- ZrTiSb [Pnma], 121Sb Mössbauer spectrum: r²SCAN isomer shift against InSb (Sb) 2.44 mm/s, quadrupole coupling (Sb) -1.75 mm/s, field gradient Vzz (Sb) 3.98 ×10²¹ V/m², field gradient's asymmetry (Sb) 0.13
- SrYAu2Ga4 [Amm2, #38]: r²SCAN resistivity times mean free path along worst axis 28.3 ×10⁻¹⁶ Ω m²
- HfZn16 [Cmcm, #63]: r²SCAN field gradient Vzz (Hf) 2.09 ×10²¹ V/m², field gradient's asymmetry (Hf) 0.48, quadrupole coupling size (Hf) 170 MHz, highest NQR line (Hf) 35.6 MHz
- Na8TiP4 [Fd-3m, #227]: r²SCAN nearest neighbours (Ti–P) 2.41 Å, nearest neighbours (Na–Ti) 2.90 Å, nearest neighbours (Na–P) 2.94 Å
- TaW3S2Se6 [Pmm2, #25]: r2SCAN+rVV10 density of states within about 0.4 eV of the Fermi level 0.302 states/eV per atom
- Ba2FeScAsO3 [P4/nmm, #129]: r²SCAN distance to the next valence band of its spin 0.36 eV
- Sr2NiI [P21/m, #11]: r²SCAN density of states within about 0.2 eV of the Fermi level 0.542 states/eV per atom
- Sc2TiAuO [P4/mmm, #123]: r²SCAN resistivity times mean free path along worst axis 38.5 ×10⁻¹⁶ Ω m²